Computed values

OFR2 run on PtNiSi2 (P21/m) finished: unit cell volume (Z = 2) = 107.7 Å³
DFT-PBEsol run on Au3Ag (C2/m) finished: unit cell volume = 135.2 Å³, number of atoms in the cell = 8
DFT-PBEsol run on Ag2Cr2SnS6 (C2/c) finished: unit cell volume = 946.3 Å³, number of formula units Z = 4
optB88-vdW run on ZrV2C2 (R-3m) finished: unit cell volume (hexagonal axes) = 178.0 Å³, number of formula units Z = 3
DFT (r2SCAN) run on Ti3Mn4Si4 (Immm) finished: unit cell volume = 302.9 Å³, number of formula units Z = 2
r2SCAN+U run on Pd2VF7 (P42/mnm) finished: unit cell volume = 560.0 Å³, number of atoms in the cell = 40, volume per atom = 14.00 Å³
r2SCAN+rVV10 run on KNH2 (P21/m) finished: unit cell volume = 101.5 Å³, number of formula units Z = 2
DFT-PBE run on GeBiGaSe4 (I-4m2) finished: unit cell volume (14 atoms) = 356.5 Å³, volume per atom = 25.47 Å³
DFT (r2SCAN) run on Be2GeO4 (Pnma) finished: unit cell volume (Z = 4) = 260.1 Å³
DFT-PBEsol run on InAl3NAs3 (Cm) finished: unit cell volume (16 atoms) = 321.4 Å³
rigid-ion Morse (force field) run on MgO (P42/mnm) finished: unit cell volume (8 atoms) = 100.9 Å³
hybrid DFT (HSE06) run on NiTe2 (Pnnm) finished: unit cell volume (6 atoms) = 134.8 Å³
DFT (LDA) run on Sc8Zr2ZnHg (I4/mmm) finished: unit cell volume = 504.9 Å³, number of atoms in the cell = 24
PW91 run on TaSi3Ge4 (P-4m2) finished: unit cell volume = 185.0 Å³, number of atoms in the cell = 8, volume per atom = 23.13 Å³
DFT (r2SCAN) run on Ge2AlTaO6 (Pmm2) finished: unit cell volume = 118.3 Å³, number of formula units Z = 1
DFT-PBE run on SiWN2 (P3m1) finished: unit cell volume = 42.38 Å³, number of atoms in the cell = 4